Calculated properties

r2SCAN gives Mg3CdO4 in Pmmm (at 600 K) a cubic anharmonicity of the forces at classical thermal amplitudes as a percentage of the harmonic term of 20, a four-phonon scattering as a percentage of all scattering of heat-carrying phonons of 18 and a percentage contribution of tunneling to thermal conductivity of 18.

r2SCAN gives H6Li4Os in R-3c, no. 167 (T/K = 300) a cubic anharmonicity of the forces at classical thermal amplitudes as a percentage of the harmonic term of 21 and a percentage contribution of tunneling to thermal conductivity of 9.

r2SCAN gives CuAl3As2Se2 in P-4m2 (at 300 K) a cubic anharmonicity of the forces at classical thermal amplitudes as a percentage of the harmonic term of 18, a four-phonon scattering as a percentage of all scattering of heat-carrying phonons of 17 and a percentage contribution of tunneling to thermal conductivity of 1.

r2SCAN predicts that half-Heusler NiSbY (T/K = 300) has a cubic anharmonicity of the forces at classical thermal amplitudes as a percentage of the harmonic term of 14, a four-phonon scattering as a percentage of all scattering of heat-carrying phonons of 12 and a percentage contribution of tunneling to thermal conductivity of 1.

r2SCAN predicts that B2Ge2O8Sr in Pnma, no. 62 (T/K = 300) has a cubic anharmonicity of the forces at classical thermal amplitudes as a percentage of the harmonic term of 13, a four-phonon scattering as a percentage of all scattering of heat-carrying phonons of 17 and a percentage contribution of tunneling to thermal conductivity of 16.

r2SCAN+U predicts that CrMn3O8 in P63mc, no. 186 (T/K = 300) has a cubic anharmonicity of the forces at classical thermal amplitudes as a percentage of the harmonic term of 12, a four-phonon scattering as a percentage of all scattering of heat-carrying phonons of 2 and a percentage contribution of tunneling to thermal conductivity of 2.

r2SCAN predicts that Ca3In2P4 in Pnnm, no. 58 (T/K = 600) has a cubic anharmonicity of the forces at classical thermal amplitudes as a percentage of the harmonic term of 26, a four-phonon scattering as a percentage of all scattering of heat-carrying phonons of 23 and a percentage contribution of tunneling to thermal conductivity of 25.

r2SCAN predicts that double perovskite Ba2LuO6Sb (T/K = 600) has a cubic anharmonicity of the forces at classical thermal amplitudes as a percentage of the harmonic term of 20, a four-phonon scattering as a percentage of all scattering of heat-carrying phonons of 25 and a percentage contribution of tunneling to thermal conductivity of 15.

r2SCAN gives BaO8P2Pd in R-3, no. 148 (T/K = 600) a cubic anharmonicity of the forces at classical thermal amplitudes as a percentage of the harmonic term of 20, a four-phonon scattering as a percentage of all scattering of heat-carrying phonons of 15 and a percentage contribution of tunneling to thermal conductivity of 18.

r2SCAN+U+rVV10 predicts that Cl8Ga2Ni in C2/c, no. 15 (T/K = 300) has a cubic anharmonicity of the forces at classical thermal amplitudes as a percentage of the harmonic term of 20, a four-phonon scattering as a percentage of all scattering of heat-carrying phonons of 16 and a percentage contribution of tunneling to thermal conductivity of 16.

r2SCAN predicts that Heusler Co2MnSi (T/K = 300) has a cubic anharmonicity of the forces at classical thermal amplitudes as a percentage of the harmonic term of 13, a four-phonon scattering as a percentage of all scattering of heat-carrying phonons of 8 and a percentage contribution of tunneling to thermal conductivity of 1.

r2SCAN gives CdGeN2 (cadmium germanium nitride) in I-42d, no. 122 (T/K = 600) a cubic anharmonicity of the forces at classical thermal amplitudes as a percentage of the harmonic term of 21, a four-phonon scattering as a percentage of all scattering of heat-carrying phonons of 10 and a percentage contribution of tunneling to thermal conductivity of 2.

r2SCAN+rVV10 gives Au2BaSe4Si in I222, no. 23 (T/K = 600) a cubic anharmonicity of the forces at classical thermal amplitudes as a percentage of the harmonic term of 29, a four-phonon scattering as a percentage of all scattering of heat-carrying phonons of 24 and a percentage contribution of tunneling to thermal conductivity of 21.

r2SCAN+U predicts that Ge3Ni2O8 in C2/m, no. 12 (T/K = 600) has a cubic anharmonicity of the forces at classical thermal amplitudes as a percentage of the harmonic term of 18, a four-phonon scattering as a percentage of all scattering of heat-carrying phonons of 6 and a percentage contribution of tunneling to thermal conductivity of 8.

r2SCAN+rVV10 gives Ag2Ba2CaS4 in C2/m, no. 12 (T/K = 300) a cubic anharmonicity of the forces at classical thermal amplitudes as a percentage of the harmonic term of 23, a four-phonon scattering as a percentage of all scattering of heat-carrying phonons of 17 and a percentage contribution of tunneling to thermal conductivity of 14.

r2SCAN+U predicts that InCrO3 in R-3 (at 600 K) has a cubic anharmonicity of the forces at classical thermal amplitudes as a percentage of the harmonic term of 20, a four-phonon scattering as a percentage of all scattering of heat-carrying phonons of 7 and a percentage contribution of tunneling to thermal conductivity of 5.

r2SCAN+rVV10 gives Ca3Se2S in Immm (at 600 K) a cubic anharmonicity of the forces at classical thermal amplitudes as a percentage of the harmonic term of 24, a four-phonon scattering as a percentage of all scattering of heat-carrying phonons of 15 and a percentage contribution of tunneling to thermal conductivity of 4.

r2SCAN gives Sr3Ga2N4 in C2/c (at 600 K) a cubic anharmonicity of the forces at classical thermal amplitudes as a percentage of the harmonic term of 24, a four-phonon scattering as a percentage of all scattering of heat-carrying phonons of 10 and a percentage contribution of tunneling to thermal conductivity of 22.

r2SCAN+rVV10 gives SrIn2Se2S2 in Cccm (at 300 K) a cubic anharmonicity of the forces at classical thermal amplitudes as a percentage of the harmonic term of 19, a four-phonon scattering as a percentage of all scattering of heat-carrying phonons of 9 and a percentage contribution of tunneling to thermal conductivity of 5.

r2SCAN predicts that AlCuSe4Si in I-4, no. 82 (T/K = 600) has a cubic anharmonicity of the forces at classical thermal amplitudes as a percentage of the harmonic term of 25, a four-phonon scattering as a percentage of all scattering of heat-carrying phonons of 16 and a percentage contribution of tunneling to thermal conductivity of 5.

r2SCAN predicts that wurtzite-stannite CdCu2Se4Si (T/K = 300) has a cubic anharmonicity of the forces at classical thermal amplitudes as a percentage of the harmonic term of 22, a four-phonon scattering as a percentage of all scattering of heat-carrying phonons of 14 and a percentage contribution of tunneling to thermal conductivity of 4.

r2SCAN predicts that IrO6ScSr in P312, no. 149 (T/K = 600) has a cubic anharmonicity of the forces at classical thermal amplitudes as a percentage of the harmonic term of 23, a four-phonon scattering as a percentage of all scattering of heat-carrying phonons of 12 and a percentage contribution of tunneling to thermal conductivity of 18.

r2SCAN gives CuMnCrS4 in Imma (at 300 K) a cubic anharmonicity of the forces at classical thermal amplitudes as a percentage of the harmonic term of 17, a four-phonon scattering as a percentage of all scattering of heat-carrying phonons of 5 and a percentage contribution of tunneling to thermal conductivity of 2.

r2SCAN predicts that Bi6O20P4Sr in P-1, no. 2 (T/K = 300) has a cubic anharmonicity of the forces at classical thermal amplitudes as a percentage of the harmonic term of 13, a four-phonon scattering as a percentage of all scattering of heat-carrying phonons of 15 and a percentage contribution of tunneling to thermal conductivity of 36.